Simulation summary

1. Sb2Te3 in R-3m: OFR2 DOS near E_F (about ±0.2 eV) 0.292 states/eV per atom
2. Y3RhPd2InSn2(010) surface in Amm2, 19.9 Å film: r2SCAN meta-GGA (remark: doubtful) DOS near E_F (about ±0.2 eV) 0.410 states/eV per atom
3. Mg5Sc3 in I4/mmm: r2SCAN meta-GGA DOS near E_F (about ±0.2 eV) 0.832 states/eV per atom
4. Ge7C in Amm2, +1.6% biaxial strain in the (001) plane, other dimensions held: HSE06 hybrid DFT DOS near E_F (about ±0.2 eV) 0.067 states/eV per atom, energy relative to the unstrained structure 6.071 meV/atom, average in-plane stress (tensile positive) 2.889 GPa
5. V2FePt3, (010) film, about 11 Å thick ({110} on the underlying tetragonal axes), with Ni for the outermost Pt: DFT (PBEsol) (remark: doubtful) DOS near E_F (about ±0.2 eV) 1.112 states/eV per atom, spin polarization ratio near the Fermi energy -25.31 %, maximum atom-resolved spin moment 2.081 μ_B
6. MoAlSi in Fdd2: HSE06 hybrid DFT DOS near E_F (about ±0.2 eV) 0.399 states/eV per atom, G_VRH 125.6 GPa, Hill-averaged Young's modulus 310.7 GPa, polycrystalline Poisson's ratio ν (Hill average) 0.237, longitudinal sound velocity v_l (polycrystalline) 7.829 km s⁻¹, transverse elastic wave velocity in the polycrystal 4.597 km s⁻¹
7. WMo in Fd-3m: PBEsol+SOC DOS near E_F (about ±0.2 eV) 0.543 states/eV per atom
8. BaAg2Ge3 in P6/mmm: HSE06 hybrid DFT (remark: doubtful: the k-mesh, or the interpolation on it, may be too coarse) DOS near E_F (about ±0.2 eV) 0.276 states/eV per atom
9. Ti3VC3N in R3m: rev-vdW-DF2 DOS near E_F (about ±0.2 eV) 0.347 states/eV per atom
10. HfV5W2 in I4/mmm: DFT (PBEsol) DOS near E_F (about ±0.2 eV) 1.502 states/eV per atom, G_VRH 55.04 GPa, Hill-averaged Young's modulus 151.8 GPa, elastic stiffness coefficient c11 310.4 GPa, elastic stiffness coefficient c12 155.5 GPa, elastic stiffness coefficient c13 158.8 GPa
11. Mg5Rh4Pt in P4/mmm: DFT (PBEsol) DOS near E_F (about ±0.2 eV) 0.544 states/eV per atom, G_VRH 63.37 GPa, Hill-averaged Young's modulus 163.4 GPa, elastic stiffness coefficient c11 181.4 GPa, elastic stiffness coefficient c12 104.3 GPa, elastic stiffness coefficient c13 100.6 GPa
12. Gd2MnFe2 in Immm, at 2.5 GPa: DFT (PBEsol) DOS near E_F (about ±0.2 eV) 1.081 states/eV per atom, spin polarization ratio near the Fermi energy 1.57 %, maximum atom-resolved spin moment 7.099 μ_B
13. TiMoAl2(100) surface in Imm2, 12.2 Å film: vdW-DF3-opt2 DOS near E_F (about ±0.2 eV) 0.805 states/eV per atom
14. AuNiSb(110) surface in F-43m, 8.5 Å film: r2SCAN meta-GGA DOS near E_F (about ±0.2 eV) 0.530 states/eV per atom
15. Y3NbN4 in Cmmm: DFT (PBEsol) DOS near E_F (about ±0.2 eV) 0.241 states/eV per atom
16. MgMnPd6(100) surface in I4mm, 9.7 Å film: r2SCAN meta-GGA DOS near E_F (about ±0.2 eV) 0.748 states/eV per atom, spin polarization ratio near the Fermi energy -15.85 %, maximum atom-resolved spin moment 4.260 μ_B